compound, space group, functional, frequency of the lowest Γ-point optical mode (negative values denote imaginary frequencies) [1/cm], "orientationally averaged electronic relative permittivity ε_r,∞", long-wavelength index of refraction (isotropic average), optical anisotropy Δn (n_e − n_o)
ZnIn2HfO6, R3, GGA-PBEsol, 105.8, 4.875, 2.208, -0.085